Calculations on ScPd9Al2 (P4/mmm) with r²SCAN yield an ε″ (interband, 0.5 eV) of 65, an ε″ (interband, 0.75 eV) of 45, an ε″ (interband, 1 eV) of 34, an ε″ (interband, 1.25 eV) of 22, an ε″ (interband, 1.5 eV) of 24 and an ε″ (interband, 2 eV) of 25.
With r²SCAN, we obtain for europium iron arsenide (EuFe$_{2}$As$_{2}$) (#139) an orientation-averaged linear expansion coefficient α(300 K) of 14.8 ppm/K, an average linear thermal expansion coefficient between 300 and 1000 K of 14.7 ppm/K, an α$_{L}$ (full QHA, 300 K) of 15.9 ppm/K, an electronic component α$_{e}$ of the coefficient of thermal expansion of -0.5 ppm/K, a mean Gruneisen coefficient γ(300 K) of 1.26 and a thermal pressure coefficient γ$_{V}$ at 300 K of 2.6 MPa/K.
With r²SCAN, we obtain for zirconium at the scandium position (Zr$_{\mathrm{Sc}}$) (next to 3 Ge, 10 Sc and 2 Te) in Sc$_{10}$Ge$_{3}$Te$_{3}$ (#189) (1 in 20) a substitutional energy of 0.2 eV.
With r²SCAN, we obtain for ZrTaC$_{2}$ (#160) (on the lattice of TaNbC2) an average DOS within approximately ±0.2 eV of the Fermi level of 0.425 states/eV per atom, an average v$_{F}$ of 3.982 10⁵ m/s, a direction-averaged Drude plasma frequency of 4.269 eV, a free-carrier plasma energy in the ab plane of 4.617 eV, a c-axis unscreened plasma energy of 3.467 eV and a ⟨ρλ⟩ (orientational average) of 11.98 10⁻¹⁶ Ω m².
With LDA, we obtain for a neutral O interstitial in Ti4ZnN2 (Cmcm) (42-atom cell, from the pure elements) (remark: doubtful: it includes the strain energy of another functional's geometry) an energy of formation of -4.0 eV.
With r2SCAN+rVV10, we obtain for Pd$_{2}$FrSb (#59) a V$_{zz}$ at the Fr nucleus of -33.4 ×10²¹ V/m², an asymmetry parameter of the electric field gradient at Fr of 0.12, a V$_{zz}$ at the Pd nucleus of 6.49 ×10²¹ V/m², an asymmetry parameter of the electric field gradient at Pd of 0.21, a size of the Pd NMR quadrupolar coupling C$_{Q}$ of 104 MHz and a highest pure quadrupole resonance frequency of palladium of 30.8 MHz.
Calculations on AuY$_{4}$C$_{2}$Sb (#187) with r²SCAN yield an occupation n_4d per Y atom of 1.9, an occupation n_5d per Au atom of 9.6, an occupied Au 5d band center relative to the Fermi level of -5.17 eV, an occupation n_2p per C atom of 3.4, an occupied C 2p band center relative to the Fermi level of -1.84 eV and an occupation n_5s per Sb atom of 1.6.
Calculations on wurtzite zinc telluride (#186) with r2SCAN+rVV10 yield an orientation-averaged linear expansion coefficient α(300 K) of 8.2 ppm/K, an average linear thermal expansion coefficient between 300 and 1000 K of 8.6 ppm/K, an α$_{L}$ (full QHA, 300 K) of 8.6 ppm/K, a mean Gruneisen coefficient γ(300 K) of 0.89, a thermal pressure coefficient γ$_{V}$ at 300 K of 1.3 MPa/K and a relative volume increase due to zero-point motion of 0.36 % of volume. Experimentally, ZnTe (F-43m) has a linear thermal expansion coefficient of 8.2 10⁻⁶/K (300 K). Experimentally, ZnTe (zincblende, F-43m) has a Grüneisen parameter of 0.07 (low-temperature limit, from thermal expansion).
With r²SCAN, we obtain for GaMg$_{2}$SbN$_{4}$ (#31) (at 300 K) a 50% quantile of the κ$_{L}$-weighted phonon frequency distribution of 75 cm-1 and a 90% quantile of the κ$_{L}$-weighted phonon frequency distribution of 192 cm-1.
With r²SCAN, we obtain for Ca2MgIn9 (P4/mmm) a calculated energy band gap of 0.0 eV.
Calculations on Rh$_{2}$Ni$_{2}$O$_{5}$ (#1) with r2SCAN+U yield a magnetic moment per atom of 0.0 μB per atom.
With r2SCAN + spin-orbit coupling, we obtain for conduction-band electrons in CuSrSbTe$_{3}$ (#11) (remark: The undoped crystal's own electrons and holes change the coefficient by 10 μV/K or more up to 10¹⁸ per cm³ at 600 K and up to 10¹⁹ at 900 K, and the second set's often at heavier doping and lower temperature too. Those values hang on the gap, and on giving electrons and holes the same relaxation time. r2SCAN usually makes a gap too narrow. HSE06 gives these bands a gap of 0.89 eV) a Seebeck coefficient α for a doping density of 1e+18/cm³ at 900 K of -108 μV/K, a Seebeck coefficient α for a doping density of 1e+19/cm³ at 900 K of -204 μV/K, a Seebeck coefficient α for a doping density of 1e+20/cm³ at 900 K of -184 μV/K and a Seebeck coefficient α for a doping density of 1e+21/cm³ at 900 K of -73 μV/K.
Calculations on InSn2S3 (Immm) with r²SCAN yield a width of the energy range where the principal components of Re ε differ in sign of 0.03 eV and a mean imaginary dielectric constant ε₂ due to interband transitions at wavelengths of 800 to 2500 nm of 14.
Calculations on the sulfur–vacancy complex (S$_{\mathrm{O}}$–V$_{\mathrm{Hf}}$) in m-hafnium dioxide with HSE06 (remark: the host may rearrange around S_O–v_Hf(+4); S_O–v_Hf can rearrange into a lower defect; S_O(+8) may not be converged; v_Hf(+1) can rearrange into a lower defect; the host may rearrange around v_Hf(+1); a lower state of v_Hf(+1) may be missing) yield a binding energy of the complex (Fermi level at the host's own trapped hole's level, energy released on pairing) of 5.69 eV.
With HSE06, we obtain for magnesium boron nitride (Mg$_{3}$BN$_{3}$) (#123) (+3% biaxial strain in the (001) plane) a lowest Γ-point phonon frequency excluding acoustic modes (imaginary reported as negative) of 151.5 cm-1.
Calculations on Ru$_{2}$CoNb (#38) with r²SCAN yield an elastic constant C$_{44}$ of 70.3 GPa, an elastic constant C$_{55}$ of 88.6 GPa and an elastic constant C$_{66}$ of 106 GPa.
Calculations on Cs5SbO (Immm) with r2SCAN+rVV10 yield an E(VB) − E(VB−1) of 0.15 eV.
With PBEsol, we obtain for NiAs-type titanium monoselenide (#194) (-2% biaxial strain in the (11-20) plane) a lowest Γ-point phonon frequency excluding acoustic modes (imaginary reported as negative) of 181.3 cm-1.
With r²SCAN, we obtain for Zr$_{2}$CuAcN$_{4}$ (#63) an electron effective mass m* of 1.00 m_0.
With r²SCAN, we obtain for Ca2Ni2Ag (Immm) an electronic DOS at the Fermi energy of 0.40 per eV per atom.
Calculations on CaMg5P4 (P-3m1) with r²SCAN yield an average volume per atom of 20 Å³/atom.
Calculations on BaPd6Au6 (Immm) with r²SCAN yield an ω$_{p}$ of 4.13 eV, a Fermi velocity v$_{F}$ (rms) of 5.10 ×10⁵ m/s, a resistivity–mean free path product (ρλ) of 15.9 ×10⁻¹⁶ Ω m², a smallest intraband plasma frequency of 3.89 eV, a max. plasma freq. of 4.41 eV and a ρ$_{0λ}$ along the best axis of 13.5 ×10⁻¹⁶ Ω m².
Calculations on SnInPd$_{4}$Mg$_{2}$ (#166) with r²SCAN yield a palladium 4d density of states at the Fermi energy per eV per palladium atom of 0.21, an indium 5s density of states at the Fermi energy per eV per indium atom of 0.079, an indium 5p density of states at the Fermi energy per eV per indium atom of 0.51, a tin 5s density of states at the Fermi energy per eV per tin atom of 0.084 and a tin 5p density of states at the Fermi energy per eV per tin atom of 0.51.
Calculations on ZrAu$_{2}$Cs$_{2}$Te$_{4}$ (#21) with r2SCAN+rVV10 yield a ΔH$_{f}$ of -0.9 eV atom⁻¹.